Computed values

formula & space group & functional & remark & net spin moment [μ_B/atom] \\
\hline
CaCuP2O7 & P21/c & r2SCAN+U & in its own antiferromagnetic order & 0.00 \\